First-principles data

| Compound | Space group | Theory | Remark | Magnetic moment [μB per formula unit] |
|---|---|---|---|---|
| Be$_2$AlVO$_6$ | #2 | r2SCAN | - | 0.00 |
| Nd1 Rh2 Si2 | I4/mmm | r2SCAN | 4f moments left out | 0.00 |
| Ni$_2$SbPS$_6$ | #157 | r2SCAN | another spin order may be lower | 2.02 |
| PuCoSbH | #156 | r2SCAN | - | 0.00 |
| calcite-type FeBO$_3$ | #167 | r2SCAN | in its own antiferromagnetic order | 0.00 |
| Nb5MoSb2 | P-4m2 | r2SCAN | - | 0.00 |
| Sr2Pb(PO4)2 | R3m | r2SCAN+rVV10 | - | 0.00 |
| PuOI | P4/nmm | r2SCAN | other calculations of this phase find no net moment | 5.00 |
| SrHfP$_2$ | #166 | r2SCAN | - | 0.00 |
| Ba$_3$Sr$_2$V$_5$O$_{14}$ | #1 | r2SCAN | another spin order may be lower | 7.01 |
| Mg$_3$In$_2$Si$_3$O$_{12}$ | #14 | r2SCAN | - | 0.00 |
| PuPt$_2$ | #227 | optB86b-vdW | - | 5.12 |
| BaSr2Ta2O8 | R-3m | HSE06 | - | 0.00 |
| tetragonal garnet CaGeO$_3$ | - | HSE06 | - | 0.00 |
| CuFeSe2 | P-42m | LDA | in its own antiferromagnetic order | 0.00 |
| AcPuO$_4$(OH)$_2$ | #2 | r2SCAN+U | - | 0.00 |